According to PBE+D3(BJ), ZnIn2Se4 (zinc indium selenide) (Aem2, No. 39) has a unit-cell volume (Z = 4) of 755.9 Å³ and a volume per atom of 27.00 Å³.